DFT (r2SCAN) gives GaMn2Ge (I4mm) a unit cell volume of 125.6 Å³ and a number of formula units Z of 2.

DFT (r2SCAN) gives PaCeO4 (I4_1/amd) a unit cell volume of 328.8 Å³ and a number of formula units Z of 4.

PET-OMAD-S+D3(BJ) (machine-learned potential) gives C10H10AuN2Se8 (P-1) a unit cell volume (Z = 2) of 818.5 Å³.

optB86b-vdW gives SnZnAgTi (P4mm) a unit cell volume of 71.41 Å³ and a number of atoms in the cell of 4.

DFT (r2SCAN) gives Zn2RuSc3 (P4/mmm) a unit cell volume of 106.7 Å³ and a number of formula units Z of 1.

DFT-PBEsol predicts that MnCu4Te3Se (Cm) has a unit cell volume of 385.7 Å³ and a number of atoms in the cell of 18.

r²SCAN+rVV10 predicts that HgAgLiI4 (I-4) has a unit cell volume (Z = 2) of 502.0 Å³ and a volume per atom of 35.86 Å³.

DFT-PBE predicts that CdNa2O2 (Ibam) has a unit cell volume of 325.6 Å³ and a number of atoms in the cell of 20.

DFT (r2SCAN) gives hexagonal GaInO3 (P6_3/mmc) a unit cell volume of 115.0 Å³ and a number of formula units Z of 2.

DFT (r2SCAN) gives Zn7MgO8 (P3m1) a unit cell volume of 189.0 Å³ and a number of atoms in the cell of 16.

DFT-PBEsol predicts that AgLiCl2 (P4/mmm) has a unit cell volume of 76.15 Å³ and a number of formula units Z of 1.

DFT (r2SCAN) predicts that AgTlSO4 (P6_3) has a unit cell volume (Z = 2) of 239.0 Å³.

r²SCAN+rVV10 predicts that MoV2O8 (P-1) has a unit cell volume of 1687 Å³ and a number of formula units Z of 12.

PET-OMAD-S (machine-learned potential) gives AlHfIr2 (Fm-3m) a unit cell volume (Z = 4) of 247.2 Å³ and a volume per atom of 15.45 Å³.

MACE-MPA-0 (machine-learned potential) predicts that Hg3CdS2Se2 (R-3m) has a unit cell volume (hexagonal axes) of 552.3 Å³, a number of formula units Z of 3 and a volume per atom of 23.01 Å³.

SevenNet-0 (machine-learned potential) gives BAlN2 (C2) a unit cell volume (Z = 6) of 220.0 Å³.

DFT-PBEsol gives InTi3 (Pmmn) a unit cell volume (8 atoms) of 140.2 Å³.

r²SCAN+rVV10 gives GeV2S7 (P-1) a unit cell volume of 744.8 Å³ and a number of formula units Z of 4.

PET-OMat-S (machine-learned potential) gives AgLiB2Ge2 (P-3m1) a unit cell volume (6 atoms) of 88.50 Å³.

DFT (r2SCAN) predicts that IrPtRbF6 (Pmmm) has a unit cell volume (9 atoms) of 151.4 Å³.

MACE-MPA-0 (machine-learned potential) gives AlCo2Ti (P4/mmm) a unit cell volume (4 atoms) of 49.81 Å³.

DFT (LDA) predicts that SnCd2GeAs4 (I-4) has a unit cell volume of 414.6 Å³, a number of formula units Z of 2 and a volume per atom of 25.92 Å³.

DFT (r2SCAN) predicts that Zr3NbN (Pm-3m) has a unit cell volume of 90.95 Å³, a number of atoms in the cell of 5 and a volume per atom of 18.19 Å³.

r²SCAN+rVV10 gives RuC4O4 (Ibam) a unit cell volume (Z = 4) of 541.6 Å³.

MACE-MPA-0 (machine-learned potential) predicts that Ti5V3O16 (P1) has a unit cell volume (Z = 1) of 264.3 Å³.

MACE-MPA-0 (machine-learned potential) predicts that PbSrInSbO6 (F-43m) has a unit cell volume of 565.6 Å³ and a number of atoms in the cell of 40.

DFT (r2SCAN) gives CoMn (P-6m2) a unit cell volume of 20.20 Å³ and a number of formula units Z of 1.

DFT (r2SCAN) predicts that Pd5TbSb (P4/mmm) has a unit cell volume (Z = 1) of 126.3 Å³ and a volume per atom of 18.04 Å³.

DFT-PBEsol gives HfSiO4 (P-421m) a unit cell volume (Z = 2) of 120.7 Å³.

DFT (r2SCAN) predicts that HfSi2 (P6/mmm) has a unit cell volume (Z = 1) of 48.46 Å³ and a volume per atom of 16.15 Å³.

PET-OMat-S (machine-learned potential) gives ZrY2Mg6 (P6/mmm) a unit cell volume of 223.0 Å³ and a number of atoms in the cell of 9.

HSEsol gives AgIn23Sb8S48 (Pm) a unit cell volume of 1868 Å³ and a number of formula units Z of 1.